{"formula": "Ir2PtNi", "sg": "I-4m2", "xc": "PBEsol+DMFT", "electronic specific-heat coefficient γ [mJ/(mol K²)]": 14.716}
{"formula": "WMoNiAl", "sg": "F-43m", "case": "on the lattice of TaMoNiAl", "xc": "PBEsol+DMFT", "electronic specific-heat coefficient γ [mJ/(mol K²)]": 9.728}
{"formula": "La6NiTe2", "sg": "P-62m", "xc": "r2SCAN+rVV10", "distance to the convex hull [meV per atom]": 16, "cohesive energy [eV/atom]": 4.80, "electronic DOS g(EF) [per eV per atom]": 0.97, "unrenormalized Sommerfeld coefficient γ0 [mJ/(mol K²)]": 20.52, "crystallographic density Dx [g/cm³]": 7.00, "formation energy with SOC [eV/atom]": -0.876}
{"formula": "Sr2La14Cu5Zn3O32", "sg": "Pm", "xc": "r2SCAN meta-GGA", "distance to the convex hull [meV per atom]": 34, "cohesive energy [eV/atom]": 5.93, "electronic DOS g(EF) [per eV per atom]": 0.09, "unrenormalized Sommerfeld coefficient γ0 [mJ/(mol K²)]": 11.8, "crystallographic density Dx [g/cm³]": 6.84}
{"formula": "Bi2ZnO6", "sg": "P-31m", "xc": "r2SCAN meta-GGA", "vibrational entropy S_vib at T = 50 K [J/(mol K)]": 20.7, "vibrational entropy S_vib at T = 100 K [J/(mol K)]": 60.3, "vibrational entropy S_vib at T = 200 K [J/(mol K)]": 137.7, "vibrational entropy S_vib at T = 298 K [J/(mol K)]": 203.4, "vibrational entropy S_vib at T = 600 K [J/(mol K)]": 342.0, "vibrational entropy S_vib at T = 1000 K [J/(mol K)]": 451.8}
{"formula": "Ba3Sr2Si2N6", "sg": "C2/c", "xc": "r2SCAN meta-GGA", "heat capacity Cv at 50 K [J/(mol K)]": 69, "heat capacity Cv at 100 K [J/(mol K)]": 135, "heat capacity Cv at 200 K [J/(mol K)]": 211, "heat capacity Cv at 298 K [J/(mol K)]": 254, "heat capacity Cv at 600 K [J/(mol K)]": 302, "heat capacity Cv at 1000 K [J/(mol K)]": 316}
{"formula": "Ti5RhGa2", "sg": "I4/mmm", "xc": "r2SCAN meta-GGA", "distance to the convex hull [meV per atom]": 126, "cohesive energy [eV/atom]": 4.77, "electronic DOS g(EF) [per eV per atom]": 0.63, "unrenormalized Sommerfeld coefficient γ0 [mJ/(mol K²)]": 11.92, "crystallographic density Dx [g/cm³]": 6.43}
{"formula": "K5WO6", "sg": "C2/m", "xc": "r2SCAN meta-GGA", "distance to the convex hull [meV per atom]": 92, "cohesive energy [eV/atom]": 4.32, "electronic DOS g(EF) [per eV per atom]": 0.66, "unrenormalized Sommerfeld coefficient γ0 [mJ/(mol K²)]": 18.7, "crystallographic density Dx [g/cm³]": 3.88, "formation energy with SOC [eV/atom]": -1.872}
{"formula": "ScPSe2S2", "sg": "P-1", "xc": "r2SCAN+rVV10", "vibrational entropy S_vib at T = 50 K [J/(mol K)]": 21.0, "vibrational entropy S_vib at T = 100 K [J/(mol K)]": 60.0, "vibrational entropy S_vib at T = 200 K [J/(mol K)]": 128.4, "vibrational entropy S_vib at T = 298 K [J/(mol K)]": 178.2, "vibrational entropy S_vib at T = 600 K [J/(mol K)]": 275.4, "vibrational entropy S_vib at T = 1000 K [J/(mol K)]": 350.4}
{"formula": "Cu2Al3", "sg": "P-3m1", "xc": "DFT (PBEsol)", "entropy S at T = 298.15 K [J/(mol K)]": 141.35}
{"formula": "VZr3S7Se", "sg": "P3m1", "xc": "PBEsol+DMFT", "electronic specific-heat coefficient γ [mJ/(mol K²)]": 67.80}
{"formula": "UMoC2", "sg": "Pnma", "xc": "PBEsol, quasi-harmonic to first order, at constant pressure, with the electrons' part, if any", "heat capacity at constant pressure at 300 K by PBEsol [J/(mol K)]": 79.6}
{"formula": "VPtGe", "sg": "P21/m", "xc": "PBEsol+DMFT", "electronic specific-heat coefficient γ [mJ/(mol K²)]": 4.998}
{"formula": "HfTa2Te6", "sg": "C2/m", "xc": "r2SCAN+rVV10", "distance to the convex hull [meV per atom]": 41, "cohesive energy [eV/atom]": 4.84, "electronic DOS g(EF) [per eV per atom]": 0.51, "unrenormalized Sommerfeld coefficient γ0 [mJ/(mol K²)]": 10.89, "crystallographic density Dx [g/cm³]": 8.53, "formation energy with SOC [eV/atom]": -0.568}
{"formula": "Ba12RhAu6", "sg": "R-3", "xc": "r2SCAN meta-GGA", "distance to the convex hull [meV per atom]": 9, "cohesive energy [eV/atom]": 3.21, "electronic DOS g(EF) [per eV per atom]": 0.61, "unrenormalized Sommerfeld coefficient γ0 [mJ/(mol K²)]": 27.4, "crystallographic density Dx [g/cm³]": 5.98, "formation energy with SOC [eV/atom]": -0.559}
{"formula": "Pd2AgGa", "sg": "I4/mmm", "xc": "PBEsol+DMFT", "electronic specific-heat coefficient γ [mJ/(mol K²)]": 2.404}
{"formula": "La3Pd6Zn2Al", "sg": "P-3m1", "xc": "r2SCAN meta-GGA", "distance to the convex hull [meV per atom]": 107, "cohesive energy [eV/atom]": 4.30, "electronic DOS g(EF) [per eV per atom]": 0.48, "unrenormalized Sommerfeld coefficient γ0 [mJ/(mol K²)]": 13.7, "crystallographic density Dx [g/cm³]": 8.09}
{"formula": "a-Ge36Te39S25 (at.%)", "xc": "r2SCAN+rVV10", "remark": "a learned potential made the glass", "S_vib(300 K) [k_B per atom]": 4.85, "vibrational zero-point energy [meV per atom]": 28.6}
{"formula": "Ba2AgZn4Ge3", "sg": "P-4m2", "xc": "r2SCAN meta-GGA", "distance to the convex hull [meV per atom]": 28, "cohesive energy [eV/atom]": 2.84, "electronic DOS g(EF) [per eV per atom]": 0.33, "unrenormalized Sommerfeld coefficient γ0 [mJ/(mol K²)]": 7.7, "crystallographic density Dx [g/cm³]": 6.56}
{"formula": "W2Au10Zn3Pd", "sg": "Amm2", "case": "-1% biaxial strain in the (001) plane", "xc": "PBEsol+DMFT", "electronic specific-heat coefficient γ [mJ/(mol K²)]": 16.21}
{"formula": "SrAu2Bi4", "sg": "Cmmm", "xc": "r2SCAN+rVV10", "distance to the convex hull [meV per atom]": 84, "cohesive energy [eV/atom]": 3.10, "electronic DOS g(EF) [per eV per atom]": 0.37, "unrenormalized Sommerfeld coefficient γ0 [mJ/(mol K²)]": 6.16, "crystallographic density Dx [g/cm³]": 10.81, "formation energy with SOC [eV/atom]": -0.277}
{"formula": "monoclinic Rb2MoO4", "xc": "r2SCAN meta-GGA", "heat capacity Cv at 50 K [J/(mol K)]": 58.8, "heat capacity Cv at 100 K [J/(mol K)]": 93.8, "heat capacity Cv at 200 K [J/(mol K)]": 125.3, "heat capacity Cv at 298 K [J/(mol K)]": 141.4, "heat capacity Cv at 600 K [J/(mol K)]": 162.4, "heat capacity Cv at 1000 K [J/(mol K)]": 169.4}
{"formula": "Ba2Ag2HfSe5", "sg": "C2/m", "xc": "r2SCAN+rVV10, harmonic, at constant volume", "lattice specific heat at 298 K in the harmonic approximation (r2SCAN) [J/(mol K)]": 243}
{"formula": "ZnGeAs2", "sg": "P-4m2", "xc": "r2SCAN meta-GGA", "vibrational entropy S_vib at T = 50 K [J/(mol K)]": 14.8, "vibrational entropy S_vib at T = 100 K [J/(mol K)]": 44.8, "vibrational entropy S_vib at T = 200 K [J/(mol K)]": 96.4, "vibrational entropy S_vib at T = 298 K [J/(mol K)]": 132.4, "vibrational entropy S_vib at T = 600 K [J/(mol K)]": 199.6, "vibrational entropy S_vib at T = 1000 K [J/(mol K)]": 250.0, "experiment": "ZnGeAs2 (I-42d): standard entropy 150.7 J/(mol K)"}